Q: What does SevenNet-l3i5 (machine-learned potential) give for Ni2RhTa (space group P4/mmm, no. 123)?
A: The unit cell volume (Z = 1) is 53.56 Å³.